First-principles data

orthorhombic Bi₆O₁₃ (Imm2, No. 44) by r²SCAN+D4 -> cell volume V 628.1 Å³, number of atoms in the cell 38, volume per atom 16.53 Å³